A (100)-oriented surface of LuS2 (space group P4/nmm, #129) was studied in r2SCAN+rVV10, where its E_surf equals 0.70 J m-2. Within GGA-PBEsol, Rb2GeH5F (space group I4mm, #107) is found to have a Hill-averaged shear modulus GH of 8.90 GPa, a polycrystalline Young's modulus (Hill) of 22.91 GPa, a second-order elastic constant C11 of 35.36 GPa, a second-order elastic constant C12 of 12.42 GPa and a second-order elastic constant C13 of 11.00 GPa.